Calculated properties

NiMn2TiO6 (R-3) by r2SCAN+U => ΔG(*OH) 1.00 eV, oxygen evolution overpotential η 0.93 V, reaction Gibbs energy ΔG of the OH-to-O step 2.16 eV